Cu2ZrCl6 (space group P-31m) was studied in HSE06+D3, where its E_form equals -1.4 eV atom⁻¹.